Computed values

DFT (r2SCAN) predicts that Sr5V2N6 (C2/c) has an energy above hull (E$_{hull}$) of 66 meV/atom, an atomisation energy per atom of 4.80 eV atom⁻¹ and a crystallographic density D$_{x}$ of 4.59 g/cm^3.
In experiments on BiIrS (pyrite type, P213), the density is 12.41 g/cm³ (298 K, ordered, X-ray density). DFT (r2SCAN) predicts that BiIrS (Pca21) has an energy above hull (E$_{hull}$) of 18 meV/atom, an atomisation energy per atom of 4.45 eV atom⁻¹, a crystallographic density D$_{x}$ of 12.12 g/cm^3 and an energy of formation including the spin-orbit interaction of -0.280 eV atom⁻¹.
r2SCAN+rVV10 predicts that C$_{13}$H$_{10}$BrNO (P2$_{1}$) has an energy above hull (E$_{hull}$) of 253 meV/atom, an atomisation energy per atom of 5.16 eV atom⁻¹ and a crystallographic density D$_{x}$ of 1.76 g/cm^3.
r2SCAN+rVV10 predicts that NaHg$_{2}$InS$_{4}$ (I$\bar{4}$2m) has an energy above hull (E$_{hull}$) of 71 meV/atom, an atomisation energy per atom of 2.81 eV atom⁻¹, a crystallographic density D$_{x}$ of 5.35 g/cm^3 and an energy of formation including the spin-orbit interaction of -0.615 eV atom⁻¹.
r2SCAN+rVV10 predicts that C$_{21}$H$_{15}$ClO (Cc) has an energy above hull (E$_{hull}$) of 194 meV/atom, an atomisation energy per atom of 5.33 eV atom⁻¹ and a crystallographic density D$_{x}$ of 1.41 g/cm^3.
r2SCAN+rVV10 predicts that RbNaZrS3 (C2/c) has an energy above hull (E$_{hull}$) of 34 meV/atom, an atomisation energy per atom of 4.56 eV atom⁻¹ and a crystallographic density D$_{x}$ of 3.05 g/cm^3.
r2SCAN+U+rVV10 gives Tl$_{2}$BaMoCl$_{8}$ (P2/m) an energy above hull (E$_{hull}$) of 113 meV/atom, a crystallographic density D$_{x}$ of 4.28 g/cm^3 and an energy of formation including the spin-orbit interaction of -1.492 eV atom⁻¹.
DFT (r2SCAN) gives Na$_{2}$Ba$_{4}$Mo$_{2}$O$_{11}$ (Amm2) an energy above hull (E$_{hull}$) of 0.0 meV/atom, an atomisation energy per atom of 5.45 eV atom⁻¹ and a crystallographic density D$_{x}$ of 5.42 g/cm^3.
r2SCAN+rVV10 gives K4Ce3ScS8 (R-3m) an energy above hull (E$_{hull}$) of 25 meV/atom, an atomisation energy per atom of 4.94 eV atom⁻¹ and a crystallographic density D$_{x}$ of 3.42 g/cm^3.
r2SCAN+rVV10 predicts that (CNS3Br)(AsF6) (P-1) has an energy above hull (E$_{hull}$) of 107 meV/atom, an atomisation energy per atom of 3.63 eV atom⁻¹ and a crystallographic density D$_{x}$ of 3.00 g/cm^3.
r2SCAN+rVV10 predicts that Tl$_{4}$HgCl$_{4}$ (I4/m) has an energy above hull (E$_{hull}$) of 116 meV/atom, an atomisation energy per atom of 2.68 eV atom⁻¹, a crystallographic density D$_{x}$ of 6.18 g/cm^3 and an energy of formation including the spin-orbit interaction of -0.882 eV atom⁻¹.
r2SCAN+rVV10 predicts that C$_{14}$H$_{15}$N$_{3}$O$_{3}$ (P$\bar{1}$) has an energy above hull (E$_{hull}$) of 205 meV/atom, an atomisation energy per atom of 4.94 eV atom⁻¹ and a crystallographic density D$_{x}$ of 1.50 g/cm^3.
r2SCAN+rVV10 predicts that RbNa(NH2)2 (Pnma) has an energy above hull (E$_{hull}$) of 0.0 meV/atom, an atomisation energy per atom of 3.06 eV atom⁻¹ and a crystallographic density D$_{x}$ of 2.46 g/cm^3.
r2SCAN+rVV10 predicts that C$_{30}$H$_{34}$ (P$\bar{1}$) has an energy above hull (E$_{hull}$) of 145 meV/atom, an atomisation energy per atom of 4.88 eV atom⁻¹ and a crystallographic density D$_{x}$ of 1.20 g/cm^3.
r2SCAN+rVV10 predicts that Rb2YbMgSb2 (P-4m2) has an energy above hull (E$_{hull}$) of 0.0 meV/atom, an atomisation energy per atom of 2.72 eV atom⁻¹, a crystallographic density D$_{x}$ of 4.67 g/cm^3 and an energy of formation including the spin-orbit interaction of -0.829 eV atom⁻¹.
r2SCAN+rVV10 gives C$_{19}$H$_{12}$INO (P2$_{1}$) an energy above hull (E$_{hull}$) of 281 meV/atom, an atomisation energy per atom of 5.36 eV atom⁻¹, a crystallographic density D$_{x}$ of 1.78 g/cm^3 and an energy of formation including the spin-orbit interaction of 0.042 eV atom⁻¹.
DFT (r2SCAN) gives Sr2CePaO6 (P21/c) an energy above hull (E$_{hull}$) of 0.0 meV/atom, an atomisation energy per atom of 6.68 eV atom⁻¹, a crystallographic density D$_{x}$ of 6.52 g/cm^3 and an energy of formation including the spin-orbit interaction of -3.590 eV atom⁻¹.
r2SCAN+rVV10 predicts that KPd$_{2}$Te$_{3}$ (R$\bar{3}$m) has an energy above hull (E$_{hull}$) of 6 meV/atom, an atomisation energy per atom of 3.48 eV atom⁻¹, a crystallographic density D$_{x}$ of 6.02 g/cm^3 and an energy of formation including the spin-orbit interaction of -0.583 eV atom⁻¹.
r2SCAN+rVV10 predicts that Rb$_{2}$CaYbSb$_{2}$ (P$\bar{4}$m2) has an energy above hull (E$_{hull}$) of 2 meV/atom, an atomisation energy per atom of 2.91 eV atom⁻¹, a crystallographic density D$_{x}$ of 4.36 g/cm^3 and an energy of formation including the spin-orbit interaction of -0.942 eV atom⁻¹.
DFT (r2SCAN) predicts that Cs3TaF8 (P63mc) has an energy above hull (E$_{hull}$) of 0.0 meV/atom, an atomisation energy per atom of 4.80 eV atom⁻¹, a crystallographic density D$_{x}$ of 5.03 g/cm^3 and an energy of formation including the spin-orbit interaction of -3.383 eV atom⁻¹.
DFT (r2SCAN) predicts that BaCuPdF$_{6}$ (C2) has an energy above hull (E$_{hull}$) of 55 meV/atom, an atomisation energy per atom of 4.14 eV atom⁻¹ and a crystallographic density D$_{x}$ of 4.72 g/cm^3.
DFT (r2SCAN) predicts that Cs$_{3}$PmNb$_{2}$O$_{8}$ (P$\bar{3}$m1) (remark: 4f levels left out) has an energy above hull (E$_{hull}$) of 11 meV/atom and a crystallographic density D$_{x}$ of 4.80 g/cm^3.
r2SCAN+rVV10 gives C$_{6}$H$_{12}$N$_{4}$O$_{6}$ (P2$_{1}$/c) an energy above hull (E$_{hull}$) of 96 meV/atom, an atomisation energy per atom of 4.59 eV atom⁻¹ and a crystallographic density D$_{x}$ of 1.53 g/cm^3.
r2SCAN+rVV10 predicts that KBiGe$_{2}$Cl$_{8}$ (P$\bar{1}$) has an energy above hull (E$_{hull}$) of 55 meV/atom, an atomisation energy per atom of 3.08 eV atom⁻¹, a crystallographic density D$_{x}$ of 3.18 g/cm^3 and an energy of formation including the spin-orbit interaction of -1.206 eV atom⁻¹.